Simulation summary

compound & symmetry & method & remark & density of states within about 0.2 eV of the Fermi level [states/eV per atom] \\
\hline
TaZr$_5$ & P$\bar{6}$2m & hybrid DFT (HSE06) & doubtful: differences from other cells or methods may come from unequal k-meshes, smearings or other settings & 0.957 \\